DFT results

Within a learned potential, harmonic, at constant volume, on a structure that the potential relaxed and DFT didn't, Rb2Te9 (C2) is found to have a MLIP harmonic C_V(298 K) of 270 J/(mol K).